DFT-r2SCAN predicts that magnesium zinc oxide (Mg31ZnO32) in No. 221 has an electron Frohlich coupling of 1.76, an electron polaron binding of 158 meV, an electron polaron mass of 0.53 m_e, a hole Frohlich coupling of 5.66 and a mean longitudinal polar phonon of 88 meV.
DFT-HSE06 gives orthorhombic ruthenium sesquisilicide a calculated band gap of 1.1 eV. Experimentally, Ru2Si3 (Pbcn) has a band gap of 1.04 eV (orthorhombic, single crystal).
a dielectric-dependent hybrid + spin-orbit coupling predicts that the junction between LaxY1−xInO3 (x = 0.5) and LaScO3, strained to Ba0.5Sr0.5Zr0.5Sn0.5O3 (001) (remark: this method failed a lab check: barrier for electrons) has an electron barrier from the first layer into the second of 1.31 eV.
r2SCAN+rVV10 gives magnesium indium antimonide (MgInSb) in No. 62 a band centre from the valence band top (filled shells, Sb 5p) of -2.63 eV.
r2SCAN+rVV10 predicts that KAgPuSeS2 in P21/m has a nearest neighbours (Ag–S) of 2.52 Å, a nearest neighbours (Ag–Se) of 2.67 Å, a nearest neighbours (Pu–S) of 2.71 Å and a nearest neighbours (K–S) of 3.23 Å.
r2SCAN+U predicts that Ca2CrF6 in P21/c has a gap slope with pressure of -36.2 meV/GPa, a calculated gap slope with log volume of 1.34 eV, a calculated least direct gap slope with log volume of 1.22 eV, a log moment slope with log volume of 0.02 and a hydrostatic bulk modulus of 37.1 GPa.
r2SCAN+rVV10 on a learned potential's paths predicts that Cu migration by the interstitial mechanism in La3CuSiSe7 in P63 (charge: 1, path: the easiest) has a migration barrier of 0.16 eV.
r2SCAN+rVV10 predicts that La4SbAs2Te in P2/m (remark: metallic, and in good metals electrons carry most of the heat) has a bulk over shear modulus of 1.72, a longitudinal sound speed of 4.32 km/s, a transverse sound speed of 2.47 km/s, a mean sound speed of 2.75 km/s, a Debye temperature of 258 K and a minimum lattice thermal conductivity of 0.51 W/(m K).